Simulation summary

ZnAlGaSe4 (I-4); PBEsol; unit cell volume (Z = 2) 329.6 Å³; volume per atom 23.55 Å³
VClBr3 (Pmn21); r²SCAN+rVV10; unit cell volume (10 atoms) 318.5 Å³; volume per atom 31.85 Å³
CuAlF6 (R32); PBE; volume of the unit cell (hexagonal axes) 529.4 Å³; number of atoms in the cell 48
MgScCu2Ga2 (P-3m1); PET-OMat-S (machine-learned potential); unit-cell volume 98.02 Å³; number of formula units Z 1
wurtzite AlN (P63mc); WC; cell volume (4 atoms) 41.88 Å³; volume per atom 10.47 Å³
Fe2VGa (P4/mmm); r2SCAN; unit cell volume 48.92 Å³; number of atoms in the cell 4; volume per atom 12.23 Å³
TlHf2N3 (R-3m); r²SCAN+rVV10; unit cell volume (hexagonal axes, 18 atoms) 264.4 Å³
In2AlGaSe6 (P1); PBEsol; unit cell volume 264.8 Å³; number of formula units Z 1; volume per atom 26.48 Å³
Nb4Ru (R-3m); r2SCAN; conventional cell volume (hexagonal axes) 254.5 Å³; number of formula units Z 3
Li2NiN (P-3m1); r2SCAN; unit cell volume 42.60 Å³; number of atoms in the cell 4
CsHBr2 (I4/mcm); r2SCAN; unit-cell volume (16 atoms) 559.6 Å³; volume per atom 34.97 Å³
AlW3 (Fm-3m); SevenNet-0 (machine-learned potential); volume of the conventional unit cell (Z = 4) 251.4 Å³; volume per atom 15.71 Å³
Cs2PdSb2 (Cmcm); r²SCAN+rVV10; unit cell volume 739.8 Å³; number of formula units Z 4; volume per atom 36.99 Å³
La6Mg2CO (Fm-3m); r2SCAN; volume of the conventional unit cell 1136 Å³; number of atoms in the cell 40; volume per atom 28.39 Å³
Ti2CO (C2/m); r2SCAN; unit cell volume 398.8 Å³; number of formula units Z 10; volume per atom 9.970 Å³
K3BSb2 (C2/c); PBEsol; volume of the unit cell 858.7 Å³; number of formula units Z 4